Calculated properties

Within PET-OMat-S (machine-learned potential), In2GaAl3Sb6 (P3m1) is found to have a unit-cell volume of 387.2 Å³ and a number of atoms in the cell of 12.
Rb2BrI (P4/mmm) was studied in DFT-LDA, where its unit-cell volume (4 atoms) equals 135.8 Å³.
AgBiSnS3 (Pmn21) was studied in r²SCAN, where its unit-cell volume (24 atoms) equals 660.7 Å³.
Within r²SCAN, Pd2AuCu2 (C2/m) is found to have a unit-cell volume of 141.5 Å³, a number of formula units Z of 2 and a volume per atom of 14.15 Å³.
In3N2P (P31m) was studied in r²SCAN, where its unit-cell volume (Z = 2) equals 223.0 Å³.
Ga4Sc2AlInO12 (P1) was studied in SevenNet-0 (machine-learned potential), where its unit-cell volume equals 236.8 Å³ and its number of atoms in the cell equals 20.
Within vdW-DF-cx, cubic niobium(IV) carbide is found to have a unit-cell volume (Z = 4) of 89.10 Å³.
body-centered cubic elemental silver was studied in GGA-PBEsol, where its unit-cell volume equals 33.55 Å³ and its number of atoms in the cell equals 2.
Li8Tc6O25 (P1) was studied in r²SCAN, where its unit-cell volume equals 478.1 Å³ and its number of formula units Z equals 1.
Within r²SCAN, CsHSe3 (P21) is found to have a unit-cell volume of 319.6 Å³, a number of atoms in the cell of 10 and a volume per atom of 31.96 Å³.
LuRu3B2 (P6/mmm) was studied in PET-OMat-S (machine-learned potential), where its unit-cell volume (6 atoms) equals 78.07 Å³ and its volume per atom equals 13.01 Å³.
Within MS0, Mo2GaC MAX phase is found to have a unit-cell volume of 105.0 Å³, a number of formula units Z of 2 and a volume per atom of 13.13 Å³.
Within MACE-MPA-0 (machine-learned potential), MoRh2 (Cmcm) is found to have a unit-cell volume (Z = 4) of 174.3 Å³.
Within r²SCAN, MoBe3 (R-3m) is found to have a unit-cell volume (hexagonal axes) of 346.3 Å³ and a number of atoms in the cell of 36.
Y3GaC (Pm-3m) was studied in GGA-PBEsol, where its unit-cell volume equals 111.0 Å³ and its number of formula units Z equals 1.
Within DFT-LDA, Ga2Al5As7 (R3m) is found to have a unit-cell volume (hexagonal axes, 42 atoms) of 939.9 Å³ and a volume per atom of 22.38 Å³.